| Compound | Symmetry | Theory | Result |
|---|---|---|---|
| Ac2Mn2O3Se2 | I4/mmm | DFT (r2SCAN) | mean Bader charge (Mn) 1.27 e; mean Bader charge (Ac) 2.18 e; mean Bader charge (O) -1.43 e; mean Bader charge (Se) -1.31 e |
| Na2PaSnSe4 | P2/m | r2SCAN+rVV10 | mean Bader charge (Na) 0.86 e; mean Bader charge (Pa) 2.06 e; mean Bader charge (Sn) 0.97 e; mean Bader charge (Se) -1.19 e |
| tetragonal MoGa | P4/nmm, tetragonal | DFT (r2SCAN) | mean Bader charge (Mo) 0.09 e; mean Bader charge (Ga) -0.09 e |
| SrFeSbO5 | C2/c | r2SCAN+U | mean Bader charge (Sr) 1.66 e; mean Bader charge (Fe) 1.84 e; mean Bader charge (Sb) 3.11 e; mean Bader charge (O) -1.32 e |
| C5H11NO2 | Pnma | r2SCAN+rVV10 | mean Bader charge (C) 0.53 e; mean Bader charge (H) 0.09 e; mean Bader charge (O) -1.29 e; mean Bader charge (N) -1.04 e |
| LiCa2PaS5 | Cmc21 | r2SCAN+rVV10 | mean Bader charge (Li) 0.88 e; mean Bader charge (Ca) 1.53 e; mean Bader charge (Pa) 2.35 e; mean Bader charge (S) -1.26 e |
| cubic LaPd7 | Fm-3m, cubic | DFT (r2SCAN) | mean Bader charge (La) 1.44 e; mean Bader charge (Pd) -0.21 e |
| tetragonal Zr3Rh | P4/mmm, tetragonal | DFT (r2SCAN) | mean Bader charge (Zr) 0.62 e; mean Bader charge (Rh) -1.73 e |
| Na3Sc2UTe6 | C2/m | r2SCAN+rVV10 | mean Bader charge (Na) 0.85 e; mean Bader charge (Sc) 1.71 e; mean Bader charge (U) 1.71 e; mean Bader charge (Te) -1.28 e |
| monoclinic Lu2Mo3O12 | C2/c, monoclinic | DFT (r2SCAN) | mean Bader charge (Lu) 2.31 e; mean Bader charge (Mo) 2.79 e; mean Bader charge (O) -1.08 e |
| tetragonal WOF4 | I4, tetragonal | r2SCAN+rVV10 | mean Bader charge (W) 3.36 e; mean Bader charge (O) -0.96 e; mean Bader charge (F) -0.60 e |
| monoclinic CsNaBaBr4 | P21/m, monoclinic | r2SCAN+rVV10 | mean Bader charge (Cs) 0.86 e; mean Bader charge (Na) 0.85 e; mean Bader charge (Ba) 1.57 e; mean Bader charge (Br) -0.82 e |
| hexagonal Tl3OAt | P63/mmc, hexagonal | r2SCAN+rVV10 | mean Bader charge (Tl) 0.57 e; mean Bader charge (O) -1.18 e; mean Bader charge (At) -0.51 e |
| HfTi2NiPd3As4 | Pm | DFT (r2SCAN) | mean Bader charge (Hf) 1.75 e; mean Bader charge (Ti) 1.46 e; mean Bader charge (Ni) -0.10 e; mean Bader charge (Pd) -0.49 e; mean Bader charge (As) -0.78 e |
| RuH2Cl6 | C2/c | r2SCAN+rVV10 | mean Bader charge (Ru) 1.38 e; mean Bader charge (H) 0.36 e; mean Bader charge (Cl) -0.35 e |
| tetragonal Er2Cu2In | P4/mbm, tetragonal | DFT (r2SCAN) | mean Bader charge (Er) 1.49 e; mean Bader charge (Cu) -1.12 e; mean Bader charge (In) -0.75 e |
| monoclinic Co3V(PO4)4 | Pm, monoclinic | r2SCAN+U | mean Bader charge (Co) 1.72 e; mean Bader charge (V) 2.28 e; mean Bader charge (P) 3.87 e; mean Bader charge (O) -1.43 e |
| orthorhombic LaInS3 | Pnma, orthorhombic | DFT (r2SCAN) | mean Bader charge (La) 1.95 e; mean Bader charge (In) 1.43 e; mean Bader charge (S) -1.13 e |
| Nb2Ni2Sn | Cmmm | DFT (r2SCAN) | mean Bader charge (Nb) 0.94 e; mean Bader charge (Ni) -0.71 e; mean Bader charge (Sn) -0.46 e |
| Cs2TlAcCl6 | P21/c | r2SCAN+rVV10 | mean Bader charge (Cs) 0.88 e; mean Bader charge (Tl) 0.75 e; mean Bader charge (Ac) 2.24 e; mean Bader charge (Cl) -0.79 e |
| orthorhombic Y3GeS2 | Immm, orthorhombic | DFT (r2SCAN) | mean Bader charge (Y) 1.77 e; mean Bader charge (Ge) -2.12 e; mean Bader charge (S) -1.60 e |
| orthorhombic BaIn | Cmcm, orthorhombic | DFT (r2SCAN) | mean Bader charge (Ba) 1.06 e; mean Bader charge (In) -1.06 e |
| monoclinic TiTe3 | P21/m, monoclinic | r2SCAN+rVV10 | mean Bader charge (Ti) 1.46 e; mean Bader charge (Te) -0.49 e |
| tetragonal La2ScIr4Ge3 | P-4m2, tetragonal | DFT (r2SCAN) | mean Bader charge (La) 1.60 e; mean Bader charge (Sc) 1.52 e; mean Bader charge (Ir) -1.24 e; mean Bader charge (Ge) 0.08 e |
| tetragonal MgMn2Pt3 | P4/mmm, tetragonal | DFT (r2SCAN) | mean Bader charge (Mg) 1.61 e; mean Bader charge (Mn) 0.98 e; mean Bader charge (Pt) -1.19 e |
| triclinic MgMn5Ti(PO4)6 | P1, triclinic | r2SCAN+U | mean Bader charge (Mg) 1.78 e; mean Bader charge (Mn) 1.76 e; mean Bader charge (Ti) 2.48 e; mean Bader charge (P) 3.89 e; mean Bader charge (O) -1.52 e |
| triclinic C6H10NO5P | P-1, triclinic | r2SCAN+rVV10 | mean Bader charge (C) 0.26 e; mean Bader charge (H) 0.32 e; mean Bader charge (P) 3.87 e; mean Bader charge (O) -1.45 e; mean Bader charge (N) -1.37 e |
| monoclinic Sr8Mg2Ag | C2/m, monoclinic | DFT (r2SCAN) | mean Bader charge (Sr) 0.96 e; mean Bader charge (Mg) -2.49 e; mean Bader charge (Ag) -2.66 e |
| tetragonal ScNiPt2 | P4/mmm, tetragonal | DFT (r2SCAN) | mean Bader charge (Sc) 1.67 e; mean Bader charge (Ni) 0.06 e; mean Bader charge (Pt) -0.86 e |
| orthorhombic Zr3Ni5 | Cmcm, orthorhombic | DFT (r2SCAN) | mean Bader charge (Zr) 1.54 e; mean Bader charge (Ni) -0.93 e |
| orthorhombic La3Sb2S | Fddd, orthorhombic | r2SCAN+rVV10 | mean Bader charge (La) 1.59 e; mean Bader charge (Sb) -1.64 e; mean Bader charge (S) -1.49 e |
| monoclinic Cs2Rb3KCl6 | C2/m, monoclinic | r2SCAN+rVV10 | mean Bader charge (Cs) 0.84 e; mean Bader charge (Rb) 0.85 e; mean Bader charge (K) 0.87 e; mean Bader charge (Cl) -0.85 e |